Formula  Symmetry  Functional  Result
CrOs2Be  Fm-3m, no. 225  r2SCAN  density 15.23 g/cm³; energy above competing phases 133 meV/atom; cohesive energy 5.88 eV/atom; states at Fermi level 0.70 per eV per atom
LaTa3B2  P6/mmm, no. 191  r2SCAN+rVV10  density 11.74 g/cm³; energy above competing phases 448 meV/atom; cohesive energy 7.16 eV/atom; states at Fermi level 0.61 per eV per atom
BaCoSi2O6  C2/c, no. 15  r2SCAN+U  density 4.67 g/cm³; energy above competing phases 37 meV/atom
NiAs-type CrTe  -  r2SCAN+rVV10  density 6.38 g/cm³; energy above competing phases 34 meV/atom; cohesive energy 3.49 eV/atom; states at Fermi level 0.37 per eV per atom